{"formula": "monoclinic Tl2Cu2ZrSe4", "sg": "C2/m, #12", "xc": "DFT (r2SCAN)", "calculated minimum vertical band gap in the presence of SOC [eV]": 0.24}
{"formula": "orthorhombic HgZn2O3", "sg": "Fdd2, #43", "xc": "DFT (r2SCAN)", "first moment of the normalized mercury partial phonon density of states [cm-1]": 67, "first moment of the normalized zinc partial phonon density of states [cm-1]": 177, "first moment of the normalized oxygen partial phonon density of states [cm-1]": 410}